Q: What does PBE give for cubic zinc sulfide?
A: The volume of the unit cell is 161.7 Å³, the number of formula units Z is 4 and the volume per atom is 20.21 Å³.

Q: What does r2SCAN give for TiCu5Sb [P4/mmm]?
A: The volume of the unit cell (Z = 1) is 104.5 Å³.

Q: What does r2SCAN+U+rVV10 give for chromium trioxide (CrO3) [P-1, triclinic]?
A: The volume of the unit cell (16 atoms) is 196.5 Å³.

Task: estimate the PBEsol result for TaSiSe2 [P63/mmc, hexagonal].
Answer: volume of the unit cell (Z = 2) 164.4 Å³

Q: What does HSE06 give for HfCuZn6 [P4/mmm, tetragonal]?
A: The volume of the unit cell (8 atoms) is 121.2 Å³ and the volume per atom is 15.15 Å³.

Task: estimate the PET-MAD-S 1.6 (machine-learned potential) result for CuBi [P63/mmc, hexagonal].
Answer: volume of the unit cell 84.84 Å³ and number of atoms in the cell 4

Task: estimate the BEEF-vdW result for chromium hexacarbonyl (CrC6O6) [Pnma, orthorhombic].
Answer: volume of the unit cell (Z = 4) 847.1 Å³ and volume per atom 16.29 Å³

Q: What does PBEsol give for K3ScH6 [C2/m]?
A: The volume of the unit cell (20 atoms) is 352.2 Å³.

Q: What does HSE06 give for Cd3Hg2SeTe4 [Imm2]?
A: The volume of the unit cell is 681.3 Å³ and the number of atoms in the cell is 20.

Task: estimate the SOGGA result for Co2Ni2GeSi [P4mm, tetragonal].
Answer: volume of the unit cell 67.35 Å³ and number of formula units Z 1

Q: What does PBEsol give for Pb2GaNbO6 [P4/mmm, tetragonal]?
A: The volume of the unit cell is 128.6 Å³ and the number of formula units Z is 1.

Q: What does r2SCAN+rVV10 give for PuTe3 [Cmcm, orthorhombic]?
A: The volume of the unit cell is 487.7 Å³, the number of formula units Z is 4 and the volume per atom is 30.48 Å³.

Task: estimate the r2SCAN+rVV10 result for Ra4SiI4 [C2/m].
Answer: volume of the unit cell (18 atoms) 856.1 Å³ and volume per atom 47.56 Å³

Q: What does LDA give for Zr3PdCu2Al3 [P-62m]?
A: The volume of the unit cell (9 atoms) is 145.1 Å³.

Q: What does r2SCAN give for Sc3Zr3PdTe2 [P-62m]?
A: The volume of the unit cell (9 atoms) is 199.9 Å³.

Task: estimate the PBEsol result for Fe2Pt3Pd3 [P4mm].
Answer: volume of the unit cell (8 atoms) 113.2 Å³

Task: estimate the PET-MAD-S 1.6+D3(BJ) (machine-learned potential) result for Ga4TeSeS2 [P3m1].
Answer: volume of the unit cell 193.3 Å³ and number of atoms in the cell 8

Task: estimate the vdW-DF2 result for C4H8N10S8 [P-1, triclinic].
Answer: volume of the unit cell (30 atoms) 437.6 Å³ and volume per atom 14.59 Å³

Task: estimate the r2SCAN+rVV10 result for K2HgCl4 [Pbam, orthorhombic].
Answer: volume of the unit cell 394.9 Å³ and number of formula units Z 2

Task: estimate the r2SCAN result for Hf2Nb3Ge4 [Pnma, orthorhombic].
Answer: volume of the unit cell 623.2 Å³, number of formula units Z 4 and volume per atom 17.31 Å³

Task: estimate the LDA result for CaGeCl4 [C2/m, monoclinic].
Answer: volume of the unit cell 292.4 Å³, number of atoms in the cell 12 and volume per atom 24.37 Å³

Task: estimate the SevenNet-0 (machine-learned potential) result for Li2TaSbO6 [R-3, rhombohedral].
Answer: volume of the unit cell (hexagonal axes) 325.3 Å³ and number of atoms in the cell 30

Q: What does HSE06 give for Sr7CaMn4Sb4O24 [I-4, tetragonal]?
A: The volume of the unit cell is 985.6 Å³ and the number of formula units Z is 2.

Task: estimate the HSE06 result for CoMoSe4 [P2/c, monoclinic].
Answer: volume of the unit cell 218.2 Å³ and number of atoms in the cell 12